DFT results

When SrAg₂SnSe₄ (#23) is calculated with r²SCAN+SOC (remark: The undoped crystal's own electrons and holes change the coefficient by 10 μV/K or more up to 10¹⁸ per cm³ at 300 K, up to 10¹⁹ at 600 K and up to 10¹⁹ at 900 K, and the second set's often at heavier doping and lower temperature too. Those values hang on the gap, and on giving electrons and holes the same relaxation time. r2SCAN usually makes a gap too narrow. HSE06 gives these bands a gap of 0.62 eV), the relaxation-time-normalized electrical conductivity of the undoped crystal parallel to the c axis at 300 K is 0.0095 ×10¹⁸ per Ω m s, the relaxation-time-normalized electrical conductivity of the undoped crystal parallel to the c axis at 600 K is 0.17 ×10¹⁸ per Ω m s and the relaxation-time-normalized electrical conductivity of the undoped crystal parallel to the c axis at 900 K is 0.57 ×10¹⁸ per Ω m s.

We ran r2SCAN meta-GGA on nickel incorporated on the chromium sublattice (Ni(Cr)) (site 1 of 2) in Cr₂HfZrN₄ (#160) (site fraction 1/8) and found that its DOS within ~0.4 eV of EF is 0.253 states/eV per atom, its spin polarization near the Fermi level is -9.46 %, its total magnetization of the cell is 21.89 μB and its largest on-site spin moment is 2.654 μB.